* Ni3CaSi2 (C2/m): r²SCAN unscreened Drude plasma energy 3.62 eV, lowest bare plasma energy over all polarisations 2.68 eV, lowest-energy plasmon 16.73 eV, −Re(ε)/Im(ε) at a wavelength of 633 nm 0.60, solar absorptance of an opaque sample 37 %, visible light transmittance of a 10 nm film 36 %
* Nb4Ca5O15 (P-3c1): HSE calculated VBM–CBM gap 4.68 eV
* ThVB4 (Cmmm): r²SCAN solar absorptance of an opaque sample 52 %, visible light transmittance of a 10 nm film 27 %, spectral width of the hyperbolic regime 0.00 eV, average interband ε₂ between 800 and 2500 nm 28
* interface between Eu and ZnO(10-10): r²SCAN with HSE06 band edges (remark: this method failed its lab check) electron Schottky barrier -0.18 eV, hole Schottky barrier 2.68 eV
* TlNiCoMn (F-43m), cell parameters taken from MnCoNiSn: GGA-PBEsol minimum optical phonon frequency ω_min at the Γ point (imaginary modes negative) 185.3 cm⁻¹
* ScLiP2O7 (P21): r²SCAN (remark: without LO-TO splitting) maximum zone-center phonon frequency (no LO-TO splitting) 1215 cm⁻¹
* Cu3Pd2Ni (P-1): r²SCAN occupation n_3d per Ni atom 8.8, Ni 3d-band center vs. E_F (occupied states) -1.64 eV, occupation n_4d per Pd atom 9.4, Pd 4d-band center vs. E_F (occupied states) -3.00 eV, occupation n_3d per Cu atom 9.8, Cu 3d-band center vs. E_F (occupied states) -2.52 eV
* AlIn2N3 (Cmc21): GW (G0W0@r²SCAN) calculated direct band gap 2.20 eV, quasiparticle residue at the top of the valence band 0.76, Z factor at the conduction band edge 0.80, calculated E_gap with SO coupling 2.20 eV, calculated SOC-corrected minimum direct gap 2.20 eV